Calculated properties

| Formula | Symmetry | Theory | Result |
|---|---|---|---|
| TaNbS | P4/nmm | r²SCAN | unit cell volume (Z = 2) 103.8 Å³ |
| AuO4I | I-42m | revPBE+D3(BJ) | unit cell volume (12 atoms) 199.2 Å³ |
| Tl₃Ba₂NpS₆ | C2/m | r2SCAN+rVV10 | volume of the unit cell 710.9 Å³; number of atoms in the cell 24 |
| PaSb | Pm3̄m | r2SCAN+rVV10 | volume of the unit cell 53.08 Å³; number of formula units Z 1; volume per atom 26.54 Å³ |
| sphalerite-type cadmium telluride | - | PBEsol | unit cell volume 273.7 Å³; number of atoms in the cell 8 |
| willemite-II silicon nitride | - | WC | unit-cell volume (Z = 4) 270.5 Å³ |
| Na₂PtSe₂ | Cmc2₁ | optB86b-vdW | unit cell volume 449.6 Å³; number of formula units Z 4 |
| LaZrPt | P4/nmm | r²SCAN | volume of the conventional unit cell (Z = 2) 155.6 Å³ |